DFT results

Calculations on the rhodium nickel silicide RhNi2Si3 (P4/mmm, tetragonal) with DFT (PBEsol) yield a reflectance at 589 nm of 52.91 %, a refractive index at 589 nm of 2.298, an extinction coefficient at 589 nm of 2.940, a refractive index at 193 nm of 2.722 and an extinction coefficient at 193 nm of 3.241.